DFT results

formula & symmetry & system & method & result \\
\hline
LiMg4Ru2H13 & P6_3/mmc & (10-11) slab, outermost layer MgH, subsurface MgH3 & DFT-r2SCAN & outer atoms move out from slab middle (H) 0.43 Å; outer atoms move out from slab middle (Mg) -0.31 Å \\
TiFeRhGa & F-43m & (110) slab, outermost layer TiFeRhGa, subsurface TiFeRhGa & DFT-r2SCAN & outer atoms move out from slab middle (Ga) 0.14 Å; outer atoms move out from slab middle (Fe) 0.05 Å; outer atoms move out from slab middle (Rh) -0.06 Å; outer atoms move out from slab middle (Ti) -0.04 Å \\
PuNi3-type YIr3 & - & (10-11) slab, outermost layer half a layer of Y, subsurface Ir & DFT-r2SCAN & outer atoms move out from slab middle (Y) -0.42 Å \\
LaYCu2Si2 & P-3m1 & (10-10) slab, outermost layer CuSi, subsurface LaY & DFT-r2SCAN & outer atoms move out from slab middle (Cu) -0.15 Å; outer atoms move out from slab middle (Si) -0.15 Å \\
Pd2Al & Pnma & (001) surface, ending in Pd over Al & DFT-r2SCAN & outer atoms move out from slab middle (Pd) -0.15 Å \\
Sr2Cu2S3 & C2/m & (001) slab, outermost layer S, subsurface Cu & DFT-r2SCAN & outer atoms move out from slab middle (S) -0.04 Å \\
AgRu(SO4)2 & C2/m & (001) slab, outermost layer half a layer of Ag, subsurface O & DFT-r2SCAN & outer atoms move out from slab middle (Ag) -0.23 Å \\
SrIrIn6 & Pmma & (011) surface, ending in Sr (out of SrIn2) over In, In, 2 In (out of SrIn2) and Ir & DFT-r2SCAN & outer atoms move out from slab middle (Sr) -0.42 Å \\